| Crystal | Space group | Case | Method | Theoretical smallest direct gap [eV] |
|---|---|---|---|---|
| tetragonal CuAlSiTe4 | I-4 | -3% biaxial strain in the (001) plane, other dimensions held | HSE | 2.126 |